Simulation summary

We ran DFT-PBEsol on SnN [Fm-3m] and found that its unit-cell volume is 113.2 Å³, its number of atoms in the cell is 8 and its volume per atom is 14.15 Å³.
When MgTi2Au [P42/mmc] is calculated with DFT (r2SCAN), the unit-cell volume (8 atoms) is 136.6 Å³ and the volume per atom is 17.07 Å³.